* NdRh4B4 in P42/nmc: DFT (r2SCAN) avg. Bader vol. (Nd) 16.3 Å^3, avg. Bader vol. (Rh) 14.8 Å^3, avg. Bader vol. (B) 7.9 Å^3
* NiPS in P2_13, No. 198: DFT (r2SCAN) avg. Bader vol. (Ni) 10.3 Å^3, avg. Bader vol. (P) 15.0 Å^3, avg. Bader vol. (S) 17.2 Å^3